## Au (Im-3m)
PBEsol results
cell volume V: 34.16 Å³
number of atoms in the cell: 2
volume per atom: 17.08 Å³

## normal spinel Mg2SnO4 (Fd-3m)
r2SCAN results
cell volume V: 628.7 Å³
number of formula units Z: 8

## cubic MgAgPb (F4̄3m, cubic)
r2SCAN results
cell volume V: 291.5 Å³
number of formula units Z: 4
volume per atom: 24.29 Å³

## LaYO2Se (I4mm)
r2SCAN+D3(BJ) results
cell volume V (Z = 2): 188.7 Å³

## orthorhombic Hf₂Sn (Cmcm, orthorhombic)
r2SCAN results
cell volume V: 254.9 Å³
number of formula units Z: 4

## orthorhombic Cs₂V₂HF₅ (Ama2, orthorhombic)
r2SCAN+U results
cell volume V (40 atoms): 660.8 Å³

## orthorhombic SrMgSi (Pnma, orthorhombic)
PBEsol results
cell volume V (12 atoms): 296.1 Å³

## orthorhombic MgCuO₂ (Amm2, orthorhombic)
PET-OMat-S (machine-learned potential) results
cell volume V: 89.32 Å³
number of formula units Z: 2

## tetragonal ZrCo₂Al₅ (I4/mmm, tetragonal)
r2SCAN results
cell volume V (16 atoms): 229.1 Å³
volume per atom: 14.32 Å³

## orthorhombic NbRh₆In₅ (Cmmm, orthorhombic)
r2SCAN results
cell volume V: 393.8 Å³
number of atoms in the cell: 24

## trigonal HfMo₂N₃ (P3̄m1, trigonal)
PBEsol results
cell volume V: 62.25 Å³
number of formula units Z: 1

## BaPbZr2O6 (P4/mmm)
LDA+U results
cell volume V (10 atoms): 141.6 Å³